{"compound": "Co6Cu2AgAl6", "space_group": "Fmmm, #69", "method": "PBEsol", "mean distance from Ag to its 14 nearest neighbours [Å]": 2.798}